Calculated properties

[DFT-r2SCAN] SmKP2S6 in #4, at 600 K: lattice thermal conductivity = 0.63 W/(m K), isotopically pure lattice thermal conductivity = 0.63 W/(m K), lattice thermal conductivity in 100 nm grains = 0.55 W/(m K), lattice thermal diffusivity = 0.39 mm²/s, isochoric heat capacity = 1.62 MJ/(m³ K), heat capacity weighted anharmonic linewidth percent of frequency = 5.6
[DFT-r2SCAN] Li3AuO3 in P42/mnm, at 300 K: lattice thermal conductivity = 6.5 W/(m K), isotopically pure lattice thermal conductivity = 6.5 W/(m K), lattice thermal conductivity in 100 nm grains = 3.3 W/(m K), lattice thermal diffusivity = 2.2 mm²/s, isochoric heat capacity = 2.89 MJ/(m³ K), heat capacity weighted anharmonic linewidth percent of frequency = 4.0
[r2SCAN+rVV10] Sc2GeTe4 in #12, at 300 K: lattice thermal conductivity (a) = 1.1 W/(m K), lattice thermal conductivity (b) = 1.4 W/(m K), lattice thermal conductivity (c) = 1.1 W/(m K)
[DFT-r2SCAN] YBiP2O8 in #119, at 300 K: lattice thermal conductivity = 7.1 W/(m K), isotopically pure lattice thermal conductivity = 7.1 W/(m K), lattice thermal conductivity in 100 nm grains = 4.8 W/(m K), lattice thermal diffusivity = 3.2 mm²/s, isochoric heat capacity = 2.24 MJ/(m³ K), heat capacity weighted anharmonic linewidth percent of frequency = 1.4
[DFT-r2SCAN] BaZrWO6 in P-31c, at 300 K: lattice thermal conductivity (a) = 2.6 W/(m K), lattice thermal conductivity (b) = 2.6 W/(m K), lattice thermal conductivity (c) = 1.6 W/(m K)
[DFT-r2SCAN] Cr4AlSe8 in #216, at 600 K (remark: metallic, and in good metals electrons carry most of the heat; the lattice part leaves out scattering by electrons, so may be too high): lattice thermal conductivity = 3.0 W/(m K), isotopically pure lattice thermal conductivity = 3.0 W/(m K), lattice thermal conductivity in 100 nm grains = 2.0 W/(m K), lattice thermal diffusivity = 1.6 mm²/s, isochoric heat capacity = 1.87 MJ/(m³ K), heat capacity weighted anharmonic linewidth percent of frequency = 1.9
[r2SCAN+U] nickel(III) phosphate in #62, at 300 K: lattice thermal conductivity = 7.3 W/(m K), isotopically pure lattice thermal conductivity = 7.3 W/(m K), lattice thermal conductivity in 100 nm grains = 4.9 W/(m K), lattice thermal diffusivity = 2.8 mm²/s, isochoric heat capacity = 2.65 MJ/(m³ K), heat capacity weighted anharmonic linewidth percent of frequency = 1.9
[DFT-r2SCAN] AcYO2Se in #99, at 600 K: lattice thermal conductivity (a) = 7.7 W/(m K), lattice thermal conductivity (b) = 7.7 W/(m K), lattice thermal conductivity (c) = 3.6 W/(m K)
[r2SCAN+U] barium nickel tantalate in #164, at 300 K: lattice thermal conductivity = 6.1 W/(m K), isotopically pure lattice thermal conductivity = 6.1 W/(m K), lattice thermal conductivity in 100 nm grains = 4.3 W/(m K), lattice thermal diffusivity = 2.4 mm²/s, isochoric heat capacity = 2.48 MJ/(m³ K), heat capacity weighted anharmonic linewidth percent of frequency = 1.6
[DFT-r2SCAN] Ga3Li4Si3O12Br sodalite, at 600 K: lattice thermal conductivity = 3.3 W/(m K), isotopically pure lattice thermal conductivity = 3.4 W/(m K), lattice thermal conductivity in 100 nm grains = 2.3 W/(m K), lattice thermal diffusivity = 1.2 mm²/s, isochoric heat capacity = 2.70 MJ/(m³ K), heat capacity weighted anharmonic linewidth percent of frequency = 3.8
[r2SCAN+U+rVV10] V3As2O9 in #100, at 300 K: lattice thermal conductivity (a) = 8.9 W/(m K), lattice thermal conductivity (b) = 8.9 W/(m K), lattice thermal conductivity (c) = 3.8 W/(m K)
[DFT-r2SCAN] ordered In2.5Ga0.5S4 in #82, at 300 K (remark: metallic, and in good metals electrons carry most of the heat; the lattice part leaves out scattering by electrons, so may be too high): lattice thermal conductivity = 0.59 W/(m K), isotopically pure lattice thermal conductivity = 0.59 W/(m K), lattice thermal conductivity in 100 nm grains = 0.56 W/(m K), lattice thermal diffusivity = 0.36 mm²/s, isochoric heat capacity = 1.65 MJ/(m³ K), heat capacity weighted anharmonic linewidth percent of frequency = 7.9